Calculated properties

* monoclinic Ag3P11 [Cm]: r2SCAN+SOC (remark: The undoped crystal's own electrons and holes change the coefficient by 10 μV/K or more up to 10¹⁸ per cm³ at 900 K, and the second set's often at heavier doping and lower temperature too. Those values hang on the gap, and on giving electrons and holes the same relaxation time. r2SCAN usually makes a gap too narrow. HSE06 gives these bands a gap of 1.44 eV) undoped electrical conductivity over relaxation time at 600 K 0.00056 ×10¹⁸ per Ω m s, undoped electrical conductivity over relaxation time at 900 K 0.021 ×10¹⁸ per Ω m s
* orthorhombic Ba2Ag2ZnO2Se2 [Cmce]: r2SCAN+SOC undoped electrical conductivity over relaxation time at 900 K 0.00066 ×10¹⁸ per Ω m s
* tetragonal Ba2Ca2BiPO [I4mm]: r2SCAN+SOC (remark: The undoped crystal's own electrons and holes change the coefficient by 10 μV/K or more up to 10¹⁸ per cm³ at 300 K, up to 10¹⁹ at 600 K and up to 10¹⁹ at 900 K, and the second set's often at heavier doping and lower temperature too. Those values hang on the gap, and on giving electrons and holes the same relaxation time. r2SCAN usually makes a gap too narrow. HSE06 gives these bands a gap of 0.37 eV) undoped electrical conductivity over relaxation time along the a axis at 300 K 0.044 ×10¹⁸ per Ω m s, undoped electrical conductivity over relaxation time along the a axis at 600 K 0.70 ×10¹⁸ per Ω m s, undoped electrical conductivity over relaxation time along the a axis at 900 K 2.2 ×10¹⁸ per Ω m s, undoped electrical conductivity over relaxation time along the c axis at 300 K 0.0028 ×10¹⁸ per Ω m s, undoped electrical conductivity over relaxation time along the c axis at 600 K 0.041 ×10¹⁸ per Ω m s, undoped electrical conductivity over relaxation time along the c axis at 900 K 0.10 ×10¹⁸ per Ω m s
* chalcopyrite cadmium tin diarsenide: HSE06+SOC undoped electrical conductivity over relaxation time along the a axis at 300 K 0.0049 ×10¹⁸ per Ω m s, undoped electrical conductivity over relaxation time along the a axis at 600 K 0.17 ×10¹⁸ per Ω m s, undoped electrical conductivity over relaxation time along the a axis at 900 K 0.64 ×10¹⁸ per Ω m s, undoped electrical conductivity over relaxation time along the c axis at 300 K 0.0064 ×10¹⁸ per Ω m s, undoped electrical conductivity over relaxation time along the c axis at 600 K 0.20 ×10¹⁸ per Ω m s, undoped electrical conductivity over relaxation time along the c axis at 900 K 0.74 ×10¹⁸ per Ω m s